K2ScSi4O10F (I4/m); r2SCAN with spin–orbit coupling; magnitude of the valence-band spin splitting: 0.00 meV; spin-splitting parameter α of the valence band: 0.00 eV Å; energy separation of the spin-split conduction bands: 0.00 meV; CB spin-splitting coefficient α: 0.00 eV Å